First-principles data

Sr2As in I4/mmm, tetragonal; r2SCAN meta-GGA; modulus of elasticity in shear 25 GPa; Young modulus 60 GPa
PbO2 in C2/m, monoclinic; r2SCAN meta-GGA; modulus of elasticity in shear 29.7 GPa; Young modulus 77.9 GPa; lateral contraction ratio ν 0.31; mass density 9.01 g/cc; incompressibility K 39.4 GPa; universal anisotropy index A^U 4.8 [measured: PbO2 (III): bulk modulus = 223 GPa; PbO2 (P42/mnm): density = 9.4 g/cm³ (298 K)]
Au2ZrGe in P4/mmm, tetragonal; r2SCAN meta-GGA; modulus of elasticity in shear 39.3 GPa; Young modulus 107 GPa; lateral contraction ratio ν 0.37; mass density 12.6 g/cc; incompressibility K 130 GPa; universal anisotropy index A^U 1.8
Sr2Mg2Bi3 in C2/m, monoclinic; r2SCAN+rVV10; modulus of elasticity in shear 22.8 GPa; Young modulus 56.5 GPa; lateral contraction ratio ν 0.24; mass density 6.16 g/cc; incompressibility K 35.5 GPa; universal anisotropy index A^U 0.30